Computed values

Task: estimate the HSE12s result for the (010) surface of TiAlNb2C4 (space group C2/m) (6.2 Å film) (remark: doubtful: it includes the strain energy of another functional's geometry).
Answer: surface energy γ 3.39 J m-2